Crystal	Symmetry	Theory	Result
La2 Sn1 Te1	R$\bar{3}$m, rhombohedral	r2SCAN meta-GGA	DOS within ~0.2 eV of E$_{F}$ 0.225 states/eV per atom; mean Fermi speed 3.554 10⁵ m/s
Ca1 N2 Ta1	R$\bar{3}$m, rhombohedral	r2SCAN meta-GGA	DOS within ~0.2 eV of E$_{F}$ 0.319 states/eV per atom; mean Fermi speed 5.950 10⁵ m/s; direction-averaged Drude plasma frequency 5.350 eV; ħω_p,ab 5.924 eV; ħω_p,c 3.959 eV; direction-averaged ρλ 11.53 10⁻¹⁶ Ω m²
Au1 Cd4 Pt3	P4/mmm, tetragonal	BEEF-vdW	DOS within ~0.2 eV of E$_{F}$ 0.274 states/eV per atom
Cu1 Mg2 Sc3	P4/mmm, tetragonal	r2SCAN+SOC	DOS within ~0.2 eV of E$_{F}$ 0.783 states/eV per atom